Calculated properties

With r²SCAN, we obtain for TaNi₅ (F4̄3m, cubic) (-1.2% uniaxial deformation along [111]) a lattice constant a of 6.506 Å, a density of 11.44 g/cm³, a mean distance to the nearest neighbour of 2.412 Å, a shortest distance from Ta to its first shell of neighbours of 2.687 Å, a longest distance from Ta to its first shell of neighbours of 2.829 Å and a mean transverse strain of 0.346 %.